Computed values

(010) Ga$_5$PAs$_2$Sb$_2$ surface (Cm), film thickness 6.1 Å by HISS => E$_{vac}$ − E$_{VBM}$ 5.54 eV
Sn$_2$SeS (Pmn2$_1$), temperature: 300 by r²SCAN+rVV10 => phonon thermal conductivity along the c axis at 300 K from r2SCAN Boltzmann transport calculations 1.48 W/(m·K)
cubic lithium bromide (100) grown on chalcopyrite silver aluminum telluride (101) by r²SCAN+rVV10 with HSE06 band edges => valence band offset E$_v$(LiBr) − E$_v$(AgAlTe$_2$) -2.35 eV, conduction band offset E$_c$(LiBr) − E$_c$(AgAlTe$_2$) 1.82 eV
CrMnCoGe (F-43m) by r²SCAN + spin-orbit coupling => Cr orbital moment for magnetization along the a axis -0.007 Bohr magnetons, Mn orbital moment for magnetization along the a axis 0.009 Bohr magnetons, Co orbital moment for magnetization along the a axis 0.042 Bohr magnetons
tetragonal bismuth oxytelluride (101) grown on rhombohedral indium monoselenide (0001) by r²SCAN+rVV10 with HSE06 band edges => valence band offset E$_v$(Bi$_2$O$_2$Te) − E$_v$(InSe) 1.10 eV
ZnBe$_3$Se$_4$ (P-43m), p-type carriers by r²SCAN + spin-orbit coupling => thermoelectric power (TEP) at 300 K with doping of 1e+18 per cubic centimetre 509 μV/K, thermoelectric power (TEP) at 300 K with doping of 1e+19 per cubic centimetre 314 μV/K, thermoelectric power (TEP) at 300 K with doping of 1e+20 per cubic centimetre 140 μV/K, thermoelectric power (TEP) at 300 K with doping of 1e+21 per cubic centimetre 47 μV/K
HfTiRh (P4/nmm) by r2SCAN meta-GGA => mean imaginary part of the interband dielectric function from 800 to 2500 nm 45
ZnRu₅W₂B₂ (P4/mbm), 99Ru Mössbauer resonance by r2SCAN meta-GGA => site-averaged isomer shift δ$_{IS}$ (rel. to Ru metal) -0.20 mm/s
BaAgAs (P-6m2) by r²SCAN+rVV10 and r²SCAN => maximum thickness-shear electromechanical coupling coefficient k² 0.0 %, maximum clamped-film piezoelectric constant e$_{31}$,f 0.05 C/m2, largest piezoelectric energy harvesting (PEH) figure of merit 0.02 GPa
SrNiSi (P4/nmm) by r2SCAN meta-GGA => ρ$_{0λ}$ along c 28.07 10⁻¹⁶ Ω m²
TlGdSe$_2$ (R-3m) by HSE06 hybrid DFT => calculated minimum direct band gap 1.77 eV, bandgap calculated with spin–orbit coupling (SOC) 1.70 eV
Mg$_2$CdO$_3$ (P-3m1), at 300 kelvin by r2SCAN meta-GGA => κ$_L$ along a in a single 100 nm grain 9.1 W/(m·K), b-axis lattice thermal conductivity of a single 100 nm grain 9.1 W/(m·K), κ$_L$ ∥ c (within one 100 nm grain) 3.7 W/(m·K)
ThSe2 (Pnma) by r²SCAN and r²SCAN+rVV10 => total (electronic + ionic) dielectric constant 26.6
SrNb$_7$O$_9$ (P4/mmm) by anisotropic Eliashberg theory in r²SCAN => anisotropic Eliashberg T$_c$ (r2SCAN) 0.2 K
RbLaCdCl$_6$ (P-31c) by r²SCAN+rVV10 => first-neighbor distance r(Cd–Cl) 2.64 Å, first-neighbor distance r(La–Cl) 2.80 Å, first-neighbor distance r(Rb–Cl) 3.24 Å
Sr$_3$RuO$_6$ (P1) by r2SCAN meta-GGA => Pugh's ratio B/G 2.22, longitudinal elastic wave velocity (v$_l$) 5.47 km/s, speed of sound (transverse waves) 2.91 km/s, average acoustic velocity 3.25 km/s, Debye temperature T$_D$ 402 K, glass limit of κ$_{lat}$ 1.1 W/(m·K)
(100) Sc$_2$Ti$_2$Sn$_2$O surface (I4/mmm), film thickness 6.2 Å by DFT-LDA => near-Fermi-level density of states (DOS, window half-width ≈ 0.2 eV) 1.275 states/eV per atom
Pt$_6$In$_2$BP (I4mm) by r2SCAN meta-GGA => first-neighbor distance r(Pt–B) 2.03 Å, first-neighbor distance r(Pt–P) 2.24 Å, first-neighbor distance r(Pt–In) 2.75 Å
(100) Mg$_3$ZnO$_4$ surface (Pm-3m), MgZnO$_2$-terminated, with Mg$_2$O$_2$ beneath, from the bulk band edges by r2SCAN meta-GGA => E$_{vac}$ − E$_{VBM}$ 4.70 eV
rhombohedral calcium uranate (01-12) with a PbFCl-type lanthanum fluorosulfide (001) overlayer by r²SCAN+rVV10 => work of separation 0.65 J/m^2, minimum interfacial distance 2.33 Å, dipole-induced potential shift at the interface 0.87 eV
W2AlSi3 (P4mm) by r2SCAN meta-GGA => imaginary part of the dielectric constant due to interband transitions at 0.5 eV 28, imaginary part of the dielectric constant due to interband transitions at 0.75 eV 13, imaginary part of the dielectric constant due to interband transitions at 1 eV 14, imaginary part of the dielectric constant due to interband transitions at 1.25 eV 8.8, imaginary part of the dielectric constant due to interband transitions at 1.5 eV 7.3, imaginary part of the dielectric constant due to interband transitions at 2 eV 8.8
GaAl$_7$N$_8$ (Cm) by r2SCAN meta-GGA => ΔH$_f$ -1.51 eV atom⁻¹
quartz (SiO$_2$) (P3$_2$21), defect pair of an O-site vacancy and Si-site P (V$_{O}$–P$_{Si}$) by HSE06 hybrid DFT => E$_{bind}$ (positive means attraction) for (P$_{Si}$-V$_{O}$)$^{1+}$ formed from P$_{Si}^{1+}$ + V$_{O}^{0}$ 0.53 eV, E$_{bind}$ (positive means attraction) for (P$_{Si}$-V$_{O}$)$^{0}$ formed from P$_{Si}^{0}$ + V$_{O}^{0}$ 1.41 eV
1L tin monosulfide/titanium nitride (110) interface by r²SCAN+rVV10 (remark: the sheet didn't stay whole) => W$_{ad}$ (unrelaxed) 3.58 J/m^2, work function Φ of the contact 3.05 eV, shift of the vacuum level caused by the 2D overlayer 1.93 eV
NaCdP (P4/nmm) by DFT-LDA => modulus of rigidity (Hill average) 22.21 GPa, E$_{VRH}$ 57.54 GPa, C11 100.3 GPa, C12 15.70 GPa, C13 26.93 GPa
Al2TiCl8 (P21/c) by r²SCAN+U+rVV10 => C46 0.3 GPa
Na₃Sr₂YbSb₂As (No. 38) by HSE06 hybrid DFT => calculated minimum direct band gap 1.55 eV, bandgap calculated with spin–orbit coupling (SOC) 1.26 eV, calculated minimum direct band gap with spin-orbit coupling 1.26 eV
Zn8In3Ga5O20 (R3m) by r2SCAN meta-GGA => B$_0$ 175 GPa
U$_2$Ir$_2$In (P4/mbm) by r2SCAN meta-GGA => atomic volume 21.2 Å³ per atom
NiAu$_2$Zn (P4mm) by r2SCAN meta-GGA => optical absorption per unit volume of a small spherical particle in water between 400 and 700 nm 23 μm²/μm³, optical absorption per unit volume of a small spherical particle in water between 700 and 1350 nm 4.5 μm²/μm³
WP$_3$O$_9$ (Cc) by r²SCAN+U => magnitude of the spin contribution to the tungsten magnetic moment in the presence of SOC 1.51 Bohr magnetons, total spin magnetic moment with spin-orbit coupling 2.96 μB per formula unit
C$_{24}$H$_{20}$Cl$_2$CuN$_4$O$_4$ (P-1) by r²SCAN+rVV10 => magnetization M 0.02 μ_B/atom